Simulation summary

With HSE06 with spin–orbit coupling, we obtain for positive charge carriers (holes) in RbMgBO3 (#198) (remark: The holes are so heavy that they may hop rather than move in bands, which the calculation assumes) a highest power factor over relaxation time (300 K) of 17 ×10¹⁰ W/(m K² s), a highest power factor over relaxation time (600 K) of 16 ×10¹⁰ W/(m K² s) and a highest power factor over relaxation time (900 K) of 15 ×10¹⁰ W/(m K² s).
With r²SCAN with spin–orbit coupling, we obtain for free carriers (electrons) in barium lanthanum indium oxide (Ba2LaInO5) (#36) a highest power factor over relaxation time (300 K) of 2.7 ×10¹⁰ W/(m K² s), a highest power factor over relaxation time (600 K) of 7.4 ×10¹⁰ W/(m K² s) and a highest power factor over relaxation time (900 K) of 13 ×10¹⁰ W/(m K² s).
Calculations on positive charge carriers (holes) in sodium copper selenide (NaCuSe) (#129) with HSE06 with spin–orbit coupling yield a highest power factor over relaxation time (with a coefficient of at least 100 microvolt per K, 300 K) of 13 ×10¹⁰ W/(m K² s).
With HSE06 with spin–orbit coupling, we obtain for positive charge carriers (holes) in zirconium niobium oxide (ZrNb3O6) (#148) a highest power factor over relaxation time (300 K) of 7.1 ×10¹⁰ W/(m K² s), a highest power factor over relaxation time (600 K) of 13 ×10¹⁰ W/(m K² s) and a highest power factor over relaxation time (900 K) of 14 ×10¹⁰ W/(m K² s).
Calculations on free carriers (electrons) in SrCaSn intermetallic (#62) with HSE06 with spin–orbit coupling yield a highest power factor over relaxation time (with a coefficient of at least 100 microvolt per K, 300 K) of 4.0 ×10¹⁰ W/(m K² s).
With HSE06 with spin–orbit coupling, we obtain for free carriers (electrons) in barium magnesium arsenide (BaMgAs2) (#42) a highest power factor over relaxation time (300 K) of 15 ×10¹⁰ W/(m K² s), a highest power factor over relaxation time (600 K) of 25 ×10¹⁰ W/(m K² s) and a highest power factor over relaxation time (900 K) of 45 ×10¹⁰ W/(m K² s).
With r²SCAN with spin–orbit coupling, we obtain for positive charge carriers (holes) in palmierite-type Sr3(PO4)2 a highest power factor over relaxation time (300 K) of 14 ×10¹⁰ W/(m K² s), a highest power factor over relaxation time (600 K) of 25 ×10¹⁰ W/(m K² s) and a highest power factor over relaxation time (900 K) of 27 ×10¹⁰ W/(m K² s).
Calculations on free carriers (electrons) in CdSeO4·H2O (#14) with HSE06 with spin–orbit coupling yield a highest power factor over relaxation time (300 K) of 2.7 ×10¹⁰ W/(m K² s), a highest power factor over relaxation time (600 K) of 7.6 ×10¹⁰ W/(m K² s) and a highest power factor over relaxation time (900 K) of 14 ×10¹⁰ W/(m K² s).
Calculations on free carriers (electrons) in calcium hafnium oxide (Ca6HfO8) (#225) with r²SCAN with spin–orbit coupling yield a highest power factor over relaxation time (300 K) of 11 ×10¹⁰ W/(m K² s), a highest power factor over relaxation time (600 K) of 32 ×10¹⁰ W/(m K² s) and a highest power factor over relaxation time (900 K) of 59 ×10¹⁰ W/(m K² s).
Calculations on positive charge carriers (holes) in LaPdSbO6 (#163) with HSE06 with spin–orbit coupling (remark: The holes are so heavy that they may hop rather than move in bands, which the calculation assumes) yield a highest power factor over relaxation time (300 K) of 15 ×10¹⁰ W/(m K² s), a highest power factor over relaxation time (600 K) of 19 ×10¹⁰ W/(m K² s) and a highest power factor over relaxation time (900 K) of 20 ×10¹⁰ W/(m K² s).
Calculations on free carriers (electrons) in hardystonite (Ca2ZnSi2O7) with HSE06 with spin–orbit coupling yield a highest power factor over relaxation time (300 K) of 2.9 ×10¹⁰ W/(m K² s), a highest power factor over relaxation time (600 K) of 7.8 ×10¹⁰ W/(m K² s) and a highest power factor over relaxation time (900 K) of 14 ×10¹⁰ W/(m K² s).
With r²SCAN with spin–orbit coupling, we obtain for free carriers (electrons) in barium scandium fluoride (BaScF5) (#15) (remark: The electrons are so heavy that they may hop rather than move in bands, which the calculation assumes) a highest power factor over relaxation time (300 K) of 6.7 ×10¹⁰ W/(m K² s), a highest power factor over relaxation time (600 K) of 6.8 ×10¹⁰ W/(m K² s) and a highest power factor over relaxation time (900 K) of 5.9 ×10¹⁰ W/(m K² s).
With HSE06 with spin–orbit coupling, we obtain for free carriers (electrons) in ordered InSe0.5S0.5 (#156) a highest power factor over relaxation time (with a coefficient of at least 100 microvolt per K, 300 K) of 1.8 ×10¹⁰ W/(m K² s) and a highest power factor over relaxation time (with a coefficient of at least 100 microvolt per K, 600 K) of 20 ×10¹⁰ W/(m K² s).
With HSE06 with spin–orbit coupling, we obtain for positive charge carriers (holes) in Sr2Sb2O2Se3 (#12) a highest power factor over relaxation time (300 K) of 7.2 ×10¹⁰ W/(m K² s), a highest power factor over relaxation time (600 K) of 24 ×10¹⁰ W/(m K² s) and a highest power factor over relaxation time (900 K) of 45 ×10¹⁰ W/(m K² s).
Calculations on holes in Ba5TeSe4 (Immm) with HSE06 with spin–orbit coupling yield a highest power factor over relaxation time (300 K) of 7.2 ×10¹⁰ W/(m K² s), a highest power factor over relaxation time (600 K) of 20 ×10¹⁰ W/(m K² s) and a highest power factor over relaxation time (900 K) of 30 ×10¹⁰ W/(m K² s).
With r²SCAN with spin–orbit coupling, we obtain for positive charge carriers (holes) in Ca4P2Te (#122) a highest power factor over relaxation time (300 K) of 4.7 ×10¹⁰ W/(m K² s), a highest power factor over relaxation time (600 K) of 14 ×10¹⁰ W/(m K² s) and a highest power factor over relaxation time (900 K) of 24 ×10¹⁰ W/(m K² s).
Calculations on free carriers (electrons) in barium zirconium oxide (BaZr2O5) (#12) with r²SCAN with spin–orbit coupling yield a highest power factor over relaxation time (300 K) of 4.7 ×10¹⁰ W/(m K² s), a highest power factor over relaxation time (600 K) of 10 ×10¹⁰ W/(m K² s) and a highest power factor over relaxation time (900 K) of 15 ×10¹⁰ W/(m K² s).
With r²SCAN with spin–orbit coupling, we obtain for positive charge carriers (holes) in Y2O2(CN2) (#164) a highest power factor over relaxation time (300 K) of 21 ×10¹⁰ W/(m K² s), a highest power factor over relaxation time (600 K) of 41 ×10¹⁰ W/(m K² s) and a highest power factor over relaxation time (900 K) of 53 ×10¹⁰ W/(m K² s).
Calculations on positive charge carriers (holes) in WOCl4 (#79) with r²SCAN with spin–orbit coupling (remark: The holes are so heavy that they may hop rather than move in bands, which the calculation assumes) yield a highest power factor over relaxation time (300 K) of 11 ×10¹⁰ W/(m K² s), a highest power factor over relaxation time (600 K) of 10 ×10¹⁰ W/(m K² s) and a highest power factor over relaxation time (900 K) of 13 ×10¹⁰ W/(m K² s).
With HSE06 with spin–orbit coupling, we obtain for electrons in Cu2InBS4 (I-4) a highest power factor over relaxation time (with a coefficient of at least 100 microvolt per K, 300 K) of 2.0 ×10¹⁰ W/(m K² s), a highest power factor over relaxation time (with a coefficient of at least 100 microvolt per K, 600 K) of 5.3 ×10¹⁰ W/(m K² s) and a highest power factor over relaxation time (with a coefficient of at least 100 microvolt per K, 900 K) of 14 ×10¹⁰ W/(m K² s).
Calculations on electrons in CaMgGe2O6 (C2/c) with HSE06 with spin–orbit coupling yield a highest power factor over relaxation time (300 K) of 2.6 ×10¹⁰ W/(m K² s), a highest power factor over relaxation time (600 K) of 7.2 ×10¹⁰ W/(m K² s) and a highest power factor over relaxation time (900 K) of 13 ×10¹⁰ W/(m K² s).
With r²SCAN with spin–orbit coupling, we obtain for free carriers (electrons) in lanthanum iodide (LaI3) (#63) a highest power factor over relaxation time (300 K) of 4.4 ×10¹⁰ W/(m K² s), a highest power factor over relaxation time (600 K) of 7.8 ×10¹⁰ W/(m K² s) and a highest power factor over relaxation time (900 K) of 8.3 ×10¹⁰ W/(m K² s).
With r²SCAN with spin–orbit coupling, we obtain for positive charge carriers (holes) in CsHSO4 (#14) (remark: The holes are so heavy that they may hop rather than move in bands, which the calculation assumes) a highest power factor over relaxation time (300 K) of 3.1 ×10¹⁰ W/(m K² s), a highest power factor over relaxation time (600 K) of 3.0 ×10¹⁰ W/(m K² s) and a highest power factor over relaxation time (900 K) of 2.4 ×10¹⁰ W/(m K² s).
Calculations on positive charge carriers (holes) in rubidium telluride (Rb2Te5) (#12) with HSE06 with spin–orbit coupling yield a highest power factor over relaxation time (300 K) of 13 ×10¹⁰ W/(m K² s), a highest power factor over relaxation time (600 K) of 31 ×10¹⁰ W/(m K² s) and a highest power factor over relaxation time (900 K) of 44 ×10¹⁰ W/(m K² s).
Calculations on holes in InAlSe2 (I4/mcm) with HSE06 with spin–orbit coupling yield a highest power factor over relaxation time (300 K) of 10 ×10¹⁰ W/(m K² s), a highest power factor over relaxation time (600 K) of 29 ×10¹⁰ W/(m K² s) and a highest power factor over relaxation time (900 K) of 43 ×10¹⁰ W/(m K² s).
Calculations on free carriers (electrons) in potassium lead oxide (K4PbO4) (#2) with r²SCAN with spin–orbit coupling yield a highest power factor over relaxation time (300 K) of 3.0 ×10¹⁰ W/(m K² s), a highest power factor over relaxation time (600 K) of 8.1 ×10¹⁰ W/(m K² s) and a highest power factor over relaxation time (900 K) of 14 ×10¹⁰ W/(m K² s).
With r²SCAN with spin–orbit coupling, we obtain for holes in Na2BaMg(PO4)2 (P-3) a highest power factor over relaxation time (300 K) of 24 ×10¹⁰ W/(m K² s), a highest power factor over relaxation time (600 K) of 30 ×10¹⁰ W/(m K² s) and a highest power factor over relaxation time (900 K) of 30 ×10¹⁰ W/(m K² s).
Calculations on positive charge carriers (holes) in silver magnesium fluoride (AgMg2F5) (#63) with r²SCAN with spin–orbit coupling yield a highest power factor over relaxation time (300 K) of 15 ×10¹⁰ W/(m K² s), a highest power factor over relaxation time (600 K) of 23 ×10¹⁰ W/(m K² s) and a highest power factor over relaxation time (900 K) of 26 ×10¹⁰ W/(m K² s).
With HSE06 with spin–orbit coupling, we obtain for free carriers (electrons) in potassium lithium aluminum phosphide (K2LiAlP2) (#72) a highest power factor over relaxation time (with a coefficient of at least 100 microvolt per K, 300 K) of 6.7 ×10¹⁰ W/(m K² s) and a highest power factor over relaxation time (with a coefficient of at least 100 microvolt per K, 600 K) of 34 ×10¹⁰ W/(m K² s).
Calculations on positive charge carriers (holes) in CaCl2-type CaBr2 with r²SCAN with spin–orbit coupling yield a highest power factor over relaxation time (with a coefficient of at least 100 microvolt per K, 300 K) of 3.8 ×10¹⁰ W/(m K² s).
With HSE06 with spin–orbit coupling, we obtain for electrons in Sr3Ge2B6O16 (P-1) a highest power factor over relaxation time (300 K) of 3.1 ×10¹⁰ W/(m K² s), a highest power factor over relaxation time (600 K) of 8.4 ×10¹⁰ W/(m K² s) and a highest power factor over relaxation time (900 K) of 14 ×10¹⁰ W/(m K² s).
With HSE06 with spin–orbit coupling, we obtain for holes in Sr2TeF2 (I4/mmm) a highest power factor over relaxation time (300 K) of 46 ×10¹⁰ W/(m K² s), a highest power factor over relaxation time (600 K) of 94 ×10¹⁰ W/(m K² s) and a highest power factor over relaxation time (900 K) of 130 ×10¹⁰ W/(m K² s).